DFT results

Ga7RhO11F2 in C2/m, (001) surface / r2SCAN+rVV10 / surface semilocal ionisation energy 8.67 eV / surface semilocal electron affinity 6.94 eV
double perovskite barium indium tantalate (100) surface / r²SCAN (remark: from the mean of two faces 2.0 eV apart) / surface semilocal ionisation energy 5.22 eV / surface semilocal electron affinity 0.42 eV
inverse perovskite Ba3OSi (100) surface / r²SCAN / surface semilocal ionisation energy 1.68 eV / surface semilocal electron affinity 1.18 eV
BaSi2O5 in Pnma, (100) surface / r2SCAN+rVV10 / surface semilocal ionisation energy 5.21 eV / surface semilocal electron affinity -0.23 eV